Computed values

According to r2SCAN with HSE06 band edges, a native Mg interstitial in ilmenite-type MgSiO$_{3}$ (in the growth that favours it most) (remark: further charges may be stable) has a formation energy E$_{f}$ of the defect with charge +2 for a Fermi level at the top of the valence band of -5.33 eV.
At the DFT-r2SCAN level, HfH$_{2}$Se [R3m] shows an energy above hull (E$_{hull}$) of 0.0 meV per atom, an energy of cohesion of 4.26 eV per atom, a crystal density of 9.00 g/cm3 and a ΔE$_{f}$ with SOC of -0.867 eV per atom.